Simulation summary

Rh2O3(II)-type Ga2O3, substitutional N impurity at the O site (N_O), crystallographic site 8d, x/a = 0.15, y/b = 0.39, z/c = 0.4 / r2SCAN with HSE06 band edges (remark: further charges may be stable) / PL band width W(300 K) for hole capture by the -1 state: 0.63 eV
zinc blende ZnSe, substitutional Ti impurity at the Zn site (Ti_Zn) / DD-RSH-CAM / PL band width W(300 K) for hole capture by the 0 state: 0.33 eV
cubic perovskite CsCaF3 (space group Pm-3m), substitutional Ba impurity at the Cs site (Ba_Cs) / r2SCAN with HSE06 band edges (remark: further charges may be stable) / PL band width W(300 K) for hole capture by the 0 state: 0.74 eV
Ba3AlF9 (barium aluminum fluoride) (space group Pnma), substitutional S impurity at the F site (S_F), 4c lattice site at (0.36, 0.25, 0.65) in reduced coordinates / r2SCAN with HSE06 band edges (remark: further charges may be stable) / emission FWHM at 300 K for electron capture in charge state 0: 0.68 eV
YSc3O6 (yttrium scandium oxide) (space group Ia-3), O vacancy (V_O) / hybrid DFT (HSE06) (remark: further charges may be stable) / PL band width W(300 K) for hole capture by the +1 state: 0.67 eV
LaAlO3 (lanthanum aluminum oxide) (space group Cmcm), Al self-interstitial (Al_i) / r2SCAN with HSE06 band edges (remark: further charges may be stable) / PL band width W(300 K) for hole capture by the +1 state: 0.75 eV
Sc2WO6 (scandium tungsten oxide) (space group P4_2/mnm), substitutional Cl impurity at the O site (Cl_O), Wyck. 4f, x/a = 0.29, y/b = 0.29, z/c = 0 / r2SCAN with HSE06 band edges (remark: further charges may be stable) / PL band width W(300 K) for hole capture by the 0 state: 0.67 eV
Li2GeO3 (space group Cmc2_1), substitutional N impurity at the O site (N_O), 4a position with (x, y, z) = (0, 0.37, 0.86) / r2SCAN with HSE06 band edges (remark: further charges may be stable) / emission FWHM at 300 K for electron capture in charge state 0: 0.73 eV
Cs2ZrF6 (cesium zirconium fluoride) (space group P-3m1), F self-interstitial (F_i) / r2SCAN with HSE06 band edges / emission FWHM at 300 K for electron capture in charge state 0: 0.98 eV
ZrO2 (space group P42/nmc), Nb on Zr's site / r2SCAN with HSE06 band edges / PL band width W(300 K) for hole capture by the 0 state: 0.64 eV
B-Nb2O5 (space group C2/c), substitutional In impurity at the Nb site (In_Nb) / hybrid DFT (HSE06) (remark: further charges may be stable) / emission FWHM at 300 K for electron capture in charge state -1: 0.79 eV
Si2(CN2)N2 (space group Aea2), substitutional B impurity at the C site (B_C) / DD-RSH-CAM (remark: further charges may be stable) / emission FWHM at 300 K for electron capture in charge state 0: 0.69 eV
takedaite (Ca3(BO3)2), Ca self-interstitial (Ca_i) / r2SCAN with HSE06 band edges (remark: further charges may be stable) / PL band width W(300 K) for hole capture by the 0 state: 1.10 eV
theta-Al2O3 (space group C2/m), substitutional N impurity at the O site (N_O), 4i site at (0.5, 0, 0.76) / r2SCAN with HSE06 band edges / PL band width W(300 K) for hole capture by the -1 state: 0.79 eV
CeHf3O8 (space group P-1), interstitial O / r2SCAN with HSE06 band edges / emission FWHM at 300 K for electron capture in charge state -1: 0.72 eV
wurtzite AlN (space group P63mc), Al vacancy / hybrid DFT (HSE06) / emission FWHM at 300 K for electron capture in charge state -2: 0.60 eV
Ba2CaTe3 (space group P-3m1), K on Ba's site / r2SCAN+rVV10 with HSE06 band edges (remark: further charges may be stable) / emission FWHM at 300 K for electron capture in charge state 0: 0.32 eV
monoclinic Ba2MgSi2O7, Si-on-Mg antisite (Si_Mg) / r2SCAN with HSE06 band edges (remark: further charges may be stable) / PL band width W(300 K) for hole capture by the 0 state: 0.87 eV
MgAl2TiO6 (magnesium aluminum titanium oxide) (space group R3), substitutional F impurity at the O site (F_O), crystallographic site 9b, atomic coordinates (0.06, 0.7, 0.28) / r2SCAN with HSE06 band edges (remark: further charges may be stable) / PL band width W(300 K) for hole capture by the 0 state: 0.72 eV
Ba2HfO4 (space group I4/mmm), Ba vacancy / r2SCAN with HSE06 band edges / emission FWHM at 300 K for electron capture in charge state -1: 0.66 eV
InGa3O6 (indium gallium oxide) (space group P-1), substitutional Fe impurity at the Ga site (Fe_Ga), 2i site at (0.42, 0.69, 0.82) / r2SCAN with HSE06 band edges / emission FWHM at 300 K for electron capture in charge state +1: 0.67 eV
Ba2B4Se13 (space group P21/c), F on Se's site, site 4e at 0.46 0.23 0.94 / r2SCAN with HSE06 band edges / emission FWHM at 300 K for electron capture in charge state 0: 0.44 eV
Mg3V2O8 (magnesium vanadium oxide) (space group R-3m), substitutional Li impurity at the Mg site (Li_Mg) / r2SCAN with HSE06 band edges (remark: further charges may be stable) / emission FWHM at 300 K for electron capture in charge state 0: 0.66 eV
Ba4TiSb4 (space group P42/nmc), La on Ba's site / r2SCAN+rVV10 with HSE06 band edges / PL band width W(300 K) for hole capture by the 0 state: 0.24 eV